(1 0 -1)-oriented Ba2Cu(OH)6 surface [P2_1/c], outermost layer H, subsurface O, from the bulk band edges | HSE | surface ionization energy 5.38 eV
(1 1 0)-oriented Rb2In3 surface [I4/mmm], outermost layer a half layer of Rb, subsurface In, from the bulk band edges | r²SCAN | surface ionization energy 2.55 eV
PbZr3O8 [I-42m], (114) surface, ending in O (out of 3 O) over O, half a plane of O and 2 Zr, from the bulk band edges | r²SCAN | surface ionization energy 7.84 eV
AcCuTe2 [P21/c], (11-1) surface | r²SCAN+rVV10 | surface ionization energy 4.79 eV
Pr3AsS5Cl2 [Cc], (010) surface, ending in half a plane of S over 2 Cl, As, 3 Pr, half a plane of S and 3 S, from the bulk band edges | r²SCAN (remark: 4f levels left out) | surface ionization energy 5.88 eV
(1 1 2)-oriented Cu4Ga3AlSe8 surface [P1], outermost layer Cu2GaAlSe4, subsurface Cu2Ga2Se4, from the bulk band edges | HSE | surface ionization energy 5.74 eV
(0 0 1)-oriented tetragonal Rb2KScF6 surface, outermost layer a half layer of Rb, subsurface F, from the bulk band edges | r²SCAN | surface ionization energy 6.84 eV
Ag2GeTe3 [Cc], (11-1) surface, ending in half a plane of Ag over Te, from the bulk band edges | r²SCAN+rVV10 | surface ionization energy 4.93 eV
(1 1 0)-oriented GaVO4 surface [Cmcm], 9.2 Å thick film | HSE03 | surface ionization energy 4.89 eV
(1 0 -1)-oriented double perovskite Nd2CoMnO6 surface, outermost layer O, subsurface O, O and Nd2CoMn, from the bulk band edges | r²SCAN+U (remark: 4f levels left out) | surface ionization energy 5.68 eV
(1 0 0)-oriented half-Heusler YNiBi surface [F-43m], outermost layer Ni, subsurface YBi, from the bulk band edges | r²SCAN | surface ionization energy 3.71 eV
Ga2Si2O7 [P21/c], (100) surface | r²SCAN | surface ionization energy 8.45 eV
α-quartz SiO2 [P3221], (10-10) surface, ending in Si over O, from the bulk band edges | r²SCAN | surface ionization energy 10.13 eV [experimental value: SiO2 (amorphous): surface ionisation energy = 9.4 eV]
LiEu4(CN2)3I3 [P63/mmc], (11-21) surface, ending in N over C (out of LiC3) and N, from the bulk band edges | r²SCAN | surface ionization energy 2.87 eV
(0 0 1)-oriented LiY3MgAs4 surface [P2/m] | r²SCAN+rVV10 | surface ionization energy 3.07 eV
(0 0 1)-oriented MnBrF surface [Pmmn] | r²SCAN | surface ionization energy 6.91 eV
zircon-type ScAsO4 [I41/amd], (110) surface, ending in 2 O over ScAs, from the bulk band edges | r²SCAN | surface ionization energy 8.56 eV
(1 0 0)-oriented Cu2AlBS4 surface [I-4], 5.1 Å thick film | MS1 (remark: doubtful: the cells may differ in a second way, such as a distortion that only some of them made, so their differences needn't come from the stated change) | surface ionization energy 5.26 eV
(0 0 1)-oriented AgMg2InSe4 surface [I-42m], outermost layer a half layer of Mg, subsurface 2 Se, from the bulk band edges | HSE | surface ionization energy 7.36 eV
(0 0 1)-oriented orthorhombic BaSi2 surface, outermost layer Ba, subsurface 2 Si, from the bulk band edges | r²SCAN | surface ionization energy 3.06 eV
(0 1 3)-oriented MnMoTeO6 surface [P2_12_12], outermost layer a half layer of O, subsurface a half layer of Te, O (out of MnO2), a half layer of O, Mo, a half layer of O, a half layer of O, a half layer of O, MnO (out of MnO2), a half layer of Te, MnO2, a half layer of O and Mo, from the bulk band edges | HSE | surface ionization energy 6.71 eV
(10-11)-oriented CaMg2P2O8 surface [P-3], 3.8 Å thick film | BEEF-vdW | surface ionization energy 7.44 eV
(1 0 1)-oriented Hg2As3P surface [P2_1] | r²SCAN | surface ionization energy 4.83 eV
(1 1 0)-oriented NaCl-type CaTe surface, outermost layer a half layer of CaTe, subsurface CaTe, from the bulk band edges | r²SCAN+rVV10 | surface ionization energy 4.81 eV
AuPS2 [Pm], freestanding sheet, number of layers: 3 | r²SCAN (remark: doubtful) | surface ionization energy 4.72 eV
(1 1 2)-oriented Y2ThGeON4 surface [I4/mcm] | r²SCAN | surface ionization energy 4.70 eV
(1 0 2)-oriented chalcopyrite AgGaSe2 surface, outermost layer Se, subsurface Ag2Ga2Se2, from the bulk band edges | r²SCAN+rVV10 | surface ionization energy 5.67 eV
(0 1 1)-oriented wolframite-type MgWO4 surface, outermost layer O, subsurface Mg, from the bulk band edges | HSE | surface ionization energy 7.39 eV
Zr6O11 [Pmm2], (100) surface, ending in Zr3O6 over Zr3O5, from the bulk band edges | r²SCAN | surface ionization energy 3.02 eV
(2 0 -1)-oriented Bi14O16(SO2)(SO4)4 surface [C2] | r²SCAN+rVV10 | surface ionization energy 5.50 eV
SrSe3 [P-421m], (100) surface | r²SCAN | surface ionization energy 5.63 eV
(1 1 0)-oriented A-site-ordered perovskite LaMn3Cr4O12 surface, outermost layer 2 O, subsurface O, from the bulk band edges | r²SCAN+U | surface ionization energy 5.84 eV